Calculations on LaNi2AsN in Cmcm with r2SCAN yield a √⟨u_a²⟩ of As at 298 K of 0.066 Å, an rms displacement of As along the b axis at 298 K of 0.065 Å, a root mean square atomic displacement (As, ∥ c, 298 K) of 0.070 Å, a √⟨u_a²⟩ of N at 298 K of 0.089 Å, an rms displacement of N along the b axis at 298 K of 0.071 Å and a root mean square atomic displacement (N, ∥ c, 298 K) of 0.085 Å.
Calculations on C4H4CdN10 in Pbcn with r2SCAN+rVV10 yield a √⟨u_a²⟩ of Cd at 298 K of 0.113 Å, an rms displacement of Cd along the b axis at 298 K of 0.087 Å, a root mean square atomic displacement (Cd, ∥ c, 298 K) of 0.118 Å, a √⟨u_a²⟩ of C at 298 K of 0.116 Å, an rms displacement of C along the b axis at 298 K of 0.101 Å and a root mean square atomic displacement (C, ∥ c, 298 K) of 0.104 Å.
With r2SCAN, we obtain for YFe2Ge2 in I4/mmm a root mean square atomic displacement (Y, ∥ c, 298 K) of 0.086 Å, a u_rms of Y perpendicular to c at 298 K of 0.071 Å, a root mean square atomic displacement (Fe, ∥ c, 298 K) of 0.071 Å, a u_rms of Fe perpendicular to c at 298 K of 0.086 Å, a root mean square atomic displacement (Ge, ∥ c, 298 K) of 0.077 Å and a u_rms of Ge perpendicular to c at 298 K of 0.077 Å.
Calculations on Cu2BeSiTe4 in I-42m with r2SCAN+rVV10 yield a root mean square atomic displacement (Cu, ∥ c, 298 K) of 0.115 Å, a u_rms of Cu perpendicular to c at 298 K of 0.118 Å, a root mean square atomic displacement (Be, ∥ c, 298 K) of 0.111 Å, a u_rms of Be perpendicular to c at 298 K of 0.112 Å, a root mean square atomic displacement (Si, ∥ c, 298 K) of 0.093 Å and a u_rms of Si perpendicular to c at 298 K of 0.094 Å.
With r2SCAN+U+rVV10, we obtain for Co(H2PO4)2·2H2O in P2_1/c a √⟨u_a²⟩ of Co at 298 K of 0.093 Å, an rms displacement of Co along the b axis at 298 K of 0.085 Å, a root mean square atomic displacement (Co, ∥ c, 298 K) of 0.089 Å, a √⟨u_a²⟩ of H at 298 K of 0.162 Å, an rms displacement of H along the b axis at 298 K of 0.162 Å and a root mean square atomic displacement (H, ∥ c, 298 K) of 0.154 Å.
Calculations on URuGa in P-62m with r2SCAN yield a root mean square atomic displacement (U, ∥ c, 298 K) of 0.082 Å, a u_rms of U perpendicular to c at 298 K of 0.086 Å, a root mean square atomic displacement (Ru, ∥ c, 298 K) of 0.127 Å, a u_rms of Ru perpendicular to c at 298 K of 0.105 Å, a root mean square atomic displacement (Ga, ∥ c, 298 K) of 0.084 Å and a u_rms of Ga perpendicular to c at 298 K of 0.092 Å.